Computed values

Calculations on SnHf3O8 (#1) with r2SCAN yield a minimum matching area on Si(111) within 2% lattice mismatch of 141 Å² and a strain ε at the optimal simple lattice match with Si(111) of 24.4 %.